Q: What does PET-OMat-S (machine-learned potential) give for ZnAlAsTe (R3m)?
A: The bulk modulus is 53 GPa.

Q: What does DFT (r2SCAN) give for dravite tourmaline NaMg$_{3}$Al$_{6}$Si$_{6}$O$_{18}$(BO$_{3}$)$_{3}$(OH)$_{4}$?
A: The bulk modulus is 128 GPa.